Calculated properties

Within r²SCAN, W2Mn3Ge [P63/mmc] is found to have a conventional cell volume of 159.5 Å³ and a number of formula units Z of 2.
Within SevenNet-0 (machine-learned potential), YTiGe [I4/mmm] is found to have a conventional cell volume (12 atoms) of 255.2 Å³.
Within r²SCAN, ZrHg6Zn [Fm-3m] is found to have a conventional cell volume (Z = 4) of 697.6 Å³ and a volume per atom of 21.80 Å³.
Within SevenNet-l3i5 (machine-learned potential), ScAl₃Ga₄O₁₂ [R3] is found to have a conventional cell volume (hexagonal axes, Z = 3) of 586.8 Å³.